Computed values

- BiMg2RhO6 (space group R3): HSE06 ε_∞ 7.54, optical index n 2.75, Δn 0.069, sub-bandgap reflectance 0.217, high-frequency polarizability α_∞ 18.4 Å³ per formula unit